Computed values

compound, symmetry, case, method, remark, result
ZnPt3Ca2, R-3m, -, optB88-vdW, -, DOS within ~0.4 eV of EF 0.367 states/eV per atom
Pt2Hf2Se5Te3, Pm, -, rev-vdW-DF2, -, DOS within ~0.4 eV of EF 0.272 states/eV per atom
Ti4In2Sn5Ge, Cm, -, TM, -, DOS within ~0.4 eV of EF 0.484 states/eV per atom
A15 Mo3Ge, Pm-3n, "palladium substituting for germanium (Pd_{Ge}), 1 in 8", DFT (LDA), -, DOS within ~0.4 eV of EF 0.516 states/eV per atom
Mg7Pd3, Im-3m, -, mBEEF, doubtful, DOS within ~0.4 eV of EF 0.350 states/eV per atom
Sn2Ta2S7Se, P3m1, at 1 GPa, TM, -, DOS within ~0.4 eV of EF 0.303 states/eV per atom
NiCo5Mn2, I4/mmm, "lithium substituting for manganese (Li_{Mn}), 1 in 8", r2SCAN+rVV10, -, DOS within ~0.4 eV of EF 0.847 states/eV per atom; spin polarisation of the electronic states near the Fermi level -59.54 %; total spin moment per cell 62.81 μB; largest on-site spin moment 3.515 μB
Sc2PdAu, P4/mmm, "neutral Pd vacancy, 32-atom cell", hybrid DFT (HSE06), -, DOS within ~0.4 eV of EF 0.540 states/eV per atom
BiSrHg4As, R-3m, 2 + 2 superlattice, MS-B86bl, -, DOS within ~0.4 eV of EF 0.329 states/eV per atom
NiPt9Si5, I-4m2, "neutral hydrogen interstitial (H_{i}), 30-atom cell", DFT (PBEsol), -, DOS within ~0.4 eV of EF 0.315 states/eV per atom
HfZrV6Ge4, Amm2, -, HISS, "doubtful: the average over energy may be far from the value at the Fermi level itself, and can even change the other way", DOS within ~0.4 eV of EF 0.254 states/eV per atom
InPd2Sr5, Fmmm, "lanthanum substituting for strontium (La_{Sr}) (3-fold site), 1 in 20", r2SCAN+SOC, -, DOS within ~0.4 eV of EF 0.545 states/eV per atom